Simulation summary

Task: estimate the r²SCAN+rVV10 result for BaAg2BiSb [P4/nmm].
Answer: distance to the convex hull 0.0 meV/atom, atomization energy per atom 3.34 eV/atom, DOS(EF) 0.27 per eV per atom, unrenormalised electronic heat capacity coefficient 3.20 mJ/(mol K²), density ρ 8.19 g/cm3 and heat of formation with spin-orbit effects included -0.546 eV/atom

Q: What does r2SCAN meta-GGA give for Ru2MnSi [P4/mmm]?
A: The distance to the convex hull is 43 meV/atom, the atomization energy per atom is 5.65 eV/atom, the DOS(EF) is 0.30 per eV per atom, the unrenormalised electronic heat capacity coefficient is 2.84 mJ/(mol K²) and the density ρ is 9.31 g/cm3.

Task: estimate the r2SCAN meta-GGA result for Sc3Mg2 [P4/mmm].
Answer: distance to the convex hull 12 meV/atom, atomization energy per atom 3.12 eV/atom, DOS(EF) 0.90 per eV per atom, unrenormalised electronic heat capacity coefficient 10.65 mJ/(mol K²) and density ρ 2.57 g/cm3

Task: estimate the r2SCAN meta-GGA result for Y3Mg3Rh2Cu [P-62m].
Answer: distance to the convex hull 4 meV/atom, atomization energy per atom 4.09 eV/atom, DOS(EF) 0.65 per eV per atom, unrenormalised electronic heat capacity coefficient 13.86 mJ/(mol K²) and density ρ 5.42 g/cm3

Q: What does r²SCAN+rVV10 give for Nb3S2 [I4/mmm]?
A: The distance to the convex hull is 69 meV/atom, the atomization energy per atom is 6.18 eV/atom, the DOS(EF) is 0.41 per eV per atom, the unrenormalised electronic heat capacity coefficient is 4.80 mJ/(mol K²) and the density ρ is 6.61 g/cm3.

Q: What does r2SCAN meta-GGA give for La4AuGaO [Cmcm]?
A: The distance to the convex hull is 49 meV/atom, the atomization energy per atom is 4.85 eV/atom, the DOS(EF) is 0.26 per eV per atom, the unrenormalised electronic heat capacity coefficient is 4.34 mJ/(mol K²), the density ρ is 7.26 g/cm3 and the heat of formation with spin-orbit effects included is -1.315 eV/atom.

Q: What does r2SCAN meta-GGA give for NiSnAs [Pmn21]?
A: The distance to the convex hull is 30 meV/atom, the atomization energy per atom is 3.79 eV/atom, the DOS(EF) is 0.28 per eV per atom, the unrenormalised electronic heat capacity coefficient is 2.01 mJ/(mol K²), the density ρ is 7.64 g/cm3 and the heat of formation with spin-orbit effects included is -0.198 eV/atom.

Q: What does r2SCAN meta-GGA give for YNiAl4 [Cmcm]?
A: The distance to the convex hull is 0.0 meV/atom, the atomization energy per atom is 4.44 eV/atom, the DOS(EF) is 0.32 per eV per atom, the unrenormalised electronic heat capacity coefficient is 4.56 mJ/(mol K²) and the density ρ is 4.15 g/cm3.

Q: What does r²SCAN+rVV10 give for Ba3Sr2Ir [C2/c]?
A: The distance to the convex hull is 60 meV/atom, the atomization energy per atom is 3.12 eV/atom, the DOS(EF) is 0.88 per eV per atom, the unrenormalised electronic heat capacity coefficient is 12.48 mJ/(mol K²), the density ρ is 4.33 g/cm3 and the heat of formation with spin-orbit effects included is -0.079 eV/atom.

Q: What does r2SCAN meta-GGA give for MgZr2Zn [P4mm]?
A: The distance to the convex hull is 56 meV/atom, the atomization energy per atom is 3.76 eV/atom, the DOS(EF) is 0.70 per eV per atom, the unrenormalised electronic heat capacity coefficient is 6.64 mJ/(mol K²) and the density ρ is 5.51 g/cm3.

Q: What does r2SCAN meta-GGA give for Ti2Si [P63/mmc]?
A: The distance to the convex hull is 57 meV/atom, the atomization energy per atom is 5.34 eV/atom, the DOS(EF) is 0.11 per eV per atom, the unrenormalised electronic heat capacity coefficient is 0.78 mJ/(mol K²) and the density ρ is 4.58 g/cm3.

Task: estimate the r2SCAN meta-GGA result for EuZrP2 [R-3m].
Answer: distance to the convex hull 0.0 meV/atom, atomization energy per atom 5.22 eV/atom, DOS(EF) 0.49 per eV per atom, unrenormalised electronic heat capacity coefficient 4.60 mJ/(mol K²) and density ρ 5.84 g/cm3

Task: estimate the r2SCAN meta-GGA result for Sc8MgC5 [C2/m].
Answer: distance to the convex hull 26 meV/atom, atomization energy per atom 5.69 eV/atom, DOS(EF) 0.39 per eV per atom, unrenormalised electronic heat capacity coefficient 13.0 mJ/(mol K²) and density ρ 3.13 g/cm3

Task: estimate the r2SCAN meta-GGA result for SrMg2SnGe [I4mm].
Answer: distance to the convex hull 23 meV/atom, atomization energy per atom 2.98 eV/atom, DOS(EF) 0.24 per eV per atom, unrenormalised electronic heat capacity coefficient 2.90 mJ/(mol K²), density ρ 4.23 g/cm3 and heat of formation with spin-orbit effects included -0.507 eV/atom

Task: estimate the r2SCAN meta-GGA result for Ba6AgAu3 [P21/m].
Answer: distance to the convex hull 24 meV/atom, atomization energy per atom 3.06 eV/atom, DOS(EF) 0.64 per eV per atom, unrenormalised electronic heat capacity coefficient 15.1 mJ/(mol K²), density ρ 5.96 g/cm3 and heat of formation with spin-orbit effects included -0.525 eV/atom

Task: estimate the r2SCAN meta-GGA result for TlPb2NpO8 [Cmmm].
Answer: distance to the convex hull 72 meV/atom, atomization energy per atom 4.49 eV/atom, DOS(EF) 0.16 per eV per atom, unrenormalised electronic heat capacity coefficient 4.4 mJ/(mol K²), density ρ 9.23 g/cm3 and heat of formation with spin-orbit effects included -1.556 eV/atom